Computed values

Calculations on LiSr₆Ru₂O₁₂ [C2/m] with DFT-r2SCAN yield a magnetic moment per atom of 0.00 Bohr magnetons per atom.
With DFT-r2SCAN, we obtain for EuRhTeO₆ [P3̄1c] a magnetic moment per atom of 0.67 Bohr magnetons per atom.
With DFT-r2SCAN, we obtain for DyAl₃C₃ [P6₃/mmc] (remark: 4f moments left out) a magnetic moment per atom of 0.00 Bohr magnetons per atom.
Calculations on BaCdCoF₆ [P3̄1c] with r²SCAN+U yield a magnetic moment per atom of 0.33 Bohr magnetons per atom.
Calculations on WCo₅ [Cmmm] (biaxial ε∥ = +2.4%, (001) plane) with DFT-PBEsol yield a magnetic moment per atom of 0.72 Bohr magnetons per atom.
Calculations on MnCuZn₆ [P4/mmm] ((001) in-plane biaxial strain of +2%, no out-of-plane cell relaxation) with mTASK yield a magnetic moment per atom of 0.49 Bohr magnetons per atom.
With DFT-r2SCAN, we obtain for Ba₂SrPd₉ [R3̄m] a magnetic moment per atom of 0.06 Bohr magnetons per atom.
With DFT-r2SCAN, we obtain for Hf₃Al [Cmcm] a magnetic moment per atom of 0.00 Bohr magnetons per atom.
Calculations on Co3Ru [P-6m2] with DFT-r2SCAN yield a magnetic moment per atom of 0.00 Bohr magnetons per atom.
With DFT-r2SCAN, we obtain for FeCo₄Ga [C2/m] a magnetic moment per atom of 1.64 Bohr magnetons per atom.
With DFT-r2SCAN, we obtain for Y₃Cu [Cmcm] a magnetic moment per atom of 0.00 Bohr magnetons per atom.
Calculations on RbPrTe₂ [R3̄m] with mBEEF yield a magnetic moment per atom of 0.50 Bohr magnetons per atom.